Calculated properties

β-MnO2 [P42/mnm] (start: r²SCAN) was studied in spin-polarised G0W0 from r2SCAN (with PBE+U's spin-orbit coupling added), where its splitting of the conduction edge between the spins by G0W0 from r2SCAN with spin-orbit coupling equals 0.00 eV and its margin from the conduction edge up to the lowest empty d level by G0W0 from r2SCAN with spin-orbit coupling equals 0.00 eV.